[r²SCAN] ScRh₃Si₇ (space group R3̄c): resistivity × MFP, worst axis = 127 ×10⁻¹⁶ Ω m²
[r²SCAN] YPt₂Al (space group P6₃/mmc): resistivity × MFP, worst axis = 14.1 ×10⁻¹⁶ Ω m²
[r²SCAN] LaCoSn₃ (space group Cmmm): resistivity × MFP, worst axis = 65.5 ×10⁻¹⁶ Ω m², spin polarisation of the current = 31 %
[r²SCAN] PdAg₅Au₆ (space group C2/m): resistivity × MFP, worst axis = 12.3 ×10⁻¹⁶ Ω m²
[r2SCAN+rVV10] La₆Sb₂TeSe₃ (space group C2/m): resistivity × MFP, worst axis = 29.8 ×10⁻¹⁶ Ω m²
[r²SCAN] CaBe2Ge2-type GdIr₂Si₂: resistivity × MFP, worst axis = 43.3 ×10⁻¹⁶ Ω m²
[r²SCAN] Hf₈AgZn₃ (space group P4/mmm): resistivity × MFP, worst axis = 56.1 ×10⁻¹⁶ Ω m²
[r²SCAN] Au₃AlBi₂ (space group Pm): resistivity × MFP, worst axis = 17.5 ×10⁻¹⁶ Ω m²